When C16TeS2 (P-1) is calculated with r2SCAN+rVV10, the ΔH$_f$ is 0.03 eV/atom.
When TlCaCo$_2$Cl$_8$ (P$\bar{1}$, No. 2) is calculated with r2SCAN+U+rVV10, the effective mass of holes at 10° to the b-axis is 5.0 m₀, the m* of holes at 7° from the normal to (001) is 6.2 m₀ and the m* of holes at 19° from the normal to (100) is 21 m₀.
We ran DFT-r2SCAN on LaAgCu$_2$F$_8$ (I$\bar{4}$, No. 82) and found that its electron effective mass is 8.40 m₀.
When SrPbTi$_2$O$_6$ (Amm2, No. 38) is calculated with DFT-r2SCAN, the net magnetization is 0.00 μB/atom.